Computed values

With r²SCAN+rVV10, we obtain for Al2InSb3 (Cmc2_1) a cell volume V (Z = 4) of 739.4 Å³.
With PBEsol, we obtain for AuBiF6 (Fm-3m) a unit cell volume of 644.0 Å³ and a number of atoms in the cell of 32.
With r2SCAN, we obtain for In5PdPa (P4/mmm) a volume of the conventional unit cell (7 atoms) of 164.6 Å³.
Calculations on Mg2CaAs2 (P-3m1) with PBE yield a conventional cell volume of 118.7 Å³, a number of formula units Z of 1 and a volume per atom of 23.75 Å³.
Calculations on Ti2CO (P4/mmm) with MACE-MPA-0 (machine-learned potential) yield a unit cell volume of 39.72 Å³ and a number of atoms in the cell of 4.
Calculations on Ga3N2P (Imm2) with SevenNet-0 (machine-learned potential) yield a volume of the conventional unit cell (12 atoms) of 178.0 Å³.
With PET-OMat-S (machine-learned potential), we obtain for IrHf7 (I4/mmm) a unit cell volume (16 atoms) of 331.8 Å³.
Calculations on ordered Hf0.5Zr0.5GeO4 (Imm2) with SevenNet-0 (machine-learned potential) yield a unit cell volume of 274.1 Å³ and a number of atoms in the cell of 24.
Calculations on Mn3FeB2 (Fmm2) with rMS-RPBEl yield a unit cell volume (Z = 4) of 204.7 Å³.
With r2SCAN, we obtain for TiVSnC (P-3m1) a unit-cell volume of 113.2 Å³ and a number of formula units Z of 2.
With PBE, we obtain for Sc3FeSi2 (Pnma) a cell volume V (Z = 4) of 422.2 Å³ and a volume per atom of 17.59 Å³.
With PBEsol, we obtain for Ta2HfSi6 (C222) a volume of the unit cell (Z = 2) of 266.6 Å³ and a volume per atom of 14.81 Å³.
With HSE06+D3, we obtain for InTlCl6 (C2) a cell volume (Z = 2) of 460.2 Å³.
Calculations on BiKF4 (R-3m) with LDA yield a cell volume V (hexagonal axes, Z = 3) of 289.2 Å³.
With r2SCAN, we obtain for YNbF6 (Cmmm) a unit cell volume (Z = 4) of 593.9 Å³ and a volume per atom of 18.56 Å³.
With ωB97X, we obtain for CdGeN2 (I-42d) a volume of the conventional unit cell of 210.0 Å³ and a number of formula units Z of 4.
With r2SCAN, we obtain for Hf2N2S (P6_3/mmc) a volume of the unit cell (10 atoms) of 142.0 Å³ and a volume per atom of 14.20 Å³.
With PET-MAD-S 1.6+D3(BJ) (machine-learned potential), we obtain for Bi3SbSe2STe3 (Cm) a volume of the conventional unit cell of 618.6 Å³, a number of atoms in the cell of 20 and a volume per atom of 30.93 Å³.
With PET-OMat-S (machine-learned potential), we obtain for Zr3Co6AlIn2 (Immm) a unit cell volume of 359.2 Å³, a number of formula units Z of 2 and a volume per atom of 14.97 Å³.
Calculations on Mo3S3Se2Te (P3m1) with LDA yield a conventional cell volume (9 atoms) of 170.4 Å³.
With PBEsol, we obtain for Ti2Nb2CN3 (P4mm) a cell volume V (8 atoms) of 80.73 Å³.
With CHGNet 0.3.0 (machine-learned potential), we obtain for Sr2GeMnO6 (P-3m1) (remark: not the ground state) a volume of the conventional unit cell (10 atoms) of 131.5 Å³.
Calculations on K2CdN12 (P-4) with r2SCAN yield a cell volume V (Z = 1) of 303.9 Å³ and a volume per atom of 20.26 Å³.
Calculations on hcp Ag (P6_3/mmc) with EAM (force field) yield a cell volume (2 atoms) of 34.00 Å³.